Calculated properties

[HSE06] ordered LaIr2Ge0.5Si1.5 (P-4m2): electronic DOS in a window of about ±0.4 eV centered on the Fermi energy = 0.406 states/eV per atom